DFT results

Compound; Space group; observed; Theory; Remark; Result
orthorhombic Ba2Ga5Ge; Cmcm, No. 63; -; r²SCAN; -; "hull distance 67 meV per atom; crystal binding energy relative to isolated atoms 3.26 eV atom⁻¹; electronic DOS g(E_F) 0.30 per eV per atom; unrenormalized Sommerfeld coefficient γ_0 5.68 mJ/(mol K²); mass per unit volume 5.77 g/cm³"
θ-aluminum fluoride (AlF3); -; AlF3 (α, R-3c): standard entropy = 15.89 cal/(mol K) (298 K); r²SCAN; -; "lattice vibrational entropy at 50 K 3.2 J/(mol K); lattice vibrational entropy at 100 K 14.4 J/(mol K); lattice vibrational entropy at 200 K 43.2 J/(mol K); lattice vibrational entropy at 298 K 69.6 J/(mol K); lattice vibrational entropy at 600 K 128.4 J/(mol K); lattice vibrational entropy at 1000 K 176.8 J/(mol K)"
orthorhombic NiTi2Te5; Cmcm, No. 63; -; PET-MAD, harmonic, at constant volume, on a structure that the potential relaxed and DFT didn't; -; MLIP harmonic C_V(298 K) 192.0 J/(mol K)
tetragonal Pt9In2Ga; P4/mmm, No. 123; -; r²SCAN; -; "hull distance 10 meV per atom; crystal binding energy relative to isolated atoms 5.34 eV atom⁻¹; electronic DOS g(E_F) 0.73 per eV per atom; unrenormalized Sommerfeld coefficient γ_0 20.6 mJ/(mol K²); mass per unit volume 18.04 g/cm³; E_form (SOC) -0.407 eV atom⁻¹"
hexagonal PtAg5; P-62m, No. 189; -; r²SCAN; -; "hull distance 21 meV per atom; crystal binding energy relative to isolated atoms 3.35 eV atom⁻¹; electronic DOS g(E_F) 0.27 per eV per atom; unrenormalized Sommerfeld coefficient γ_0 3.90 mJ/(mol K²); mass per unit volume 12.04 g/cm³; E_form (SOC) 0.002 eV atom⁻¹"
orthorhombic silver trifluoride (AgF3); Pnma, No. 62; -; r²SCAN; -; "lattice vibrational entropy at 50 K 10.4 J/(mol K); lattice vibrational entropy at 100 K 34.4 J/(mol K); lattice vibrational entropy at 200 K 78.4 J/(mol K); lattice vibrational entropy at 298 K 111.2 J/(mol K); lattice vibrational entropy at 600 K 175.6 J/(mol K); lattice vibrational entropy at 1000 K 225.6 J/(mol K)"
cubic CuMnCr4Se8; F-43m, No. 216; -; r²SCAN; -; "hull distance 1 meV per atom; crystal binding energy relative to isolated atoms 3.75 eV atom⁻¹; electronic DOS g(E_F) 0.27 per eV per atom; unrenormalized Sommerfeld coefficient γ_0 8.8 mJ/(mol K²); mass per unit volume 5.48 g/cm³"
tetragonal ScMo2Si2; P4/mbm, No. 127; -; PBEsol+DMFT; -; electronic specific heat coefficient C_el/T 10.005 mJ/(mol K²)
cubic Ba2ZrPdO6; Fm-3m, No. 225; -; PET-OMAD-S (machine-learned potential); -; "lowest optical-branch frequency at the BZ center (negative for an imaginary mode) 115.0 cm-1; average linear thermal expansion coefficient at room temperature 8.401 ppm/°C; mean Gruneisen parameter ⟨γ⟩ (300 K) 1.591; C_p at room temperature 207.6 J/(mol K); absolute entropy at 298.15 K 232.1 J/(mol K)"
monoclinic SrPd2Sn2; P21/m, No. 11; -; r²SCAN; -; "hull distance 0.0 meV per atom; crystal binding energy relative to isolated atoms 4.05 eV atom⁻¹; electronic DOS g(E_F) 0.48 per eV per atom; unrenormalized Sommerfeld coefficient γ_0 5.65 mJ/(mol K²); mass per unit volume 7.67 g/cm³; E_form (SOC) -0.743 eV atom⁻¹"
TiFe2Al; Fm-3m; -; PBEsol+DMFT; -; electronic specific heat coefficient C_el/T 19.816 mJ/(mol K²)
PrOs4Sb12; Im-3; Sommerfeld coefficient = 649 mJ/(mol K²); r²SCAN; 4f levels left out; "hull distance 0.0 meV per atom; electronic DOS g(E_F) 0.58 per eV per atom; unrenormalized Sommerfeld coefficient γ_0 23.1 mJ/(mol K²); mass per unit volume 9.55 g/cm³; E_form (SOC) -0.228 eV atom⁻¹"
orthorhombic TaCo6Ag5; Cmmm, No. 65; -; PBEsol+DMFT; -; electronic specific heat coefficient C_el/T 263.5 mJ/(mol K²)
YMg2Ge2; I4/mmm; -; r²SCAN; -; "hull distance 111 meV per atom; crystal binding energy relative to isolated atoms 3.56 eV atom⁻¹; electronic DOS g(E_F) 0.40 per eV per atom; unrenormalized Sommerfeld coefficient γ_0 4.70 mJ/(mol K²); mass per unit volume 4.49 g/cm³"
tetragonal ordered Zr0.5Ti2.5Co2; P4/mmm, No. 123; -; r²SCAN; -; "hull distance 28 meV per atom; crystal binding energy relative to isolated atoms 5.10 eV atom⁻¹; electronic DOS g(E_F) 0.69 per eV per atom; unrenormalized Sommerfeld coefficient γ_0 8.15 mJ/(mol K²); mass per unit volume 6.43 g/cm³"
trigonal Ti2CoNi2Si4; P-3m1, No. 164; -; PBEsol+DMFT; -; electronic specific heat coefficient C_el/T 18.810 mJ/(mol K²)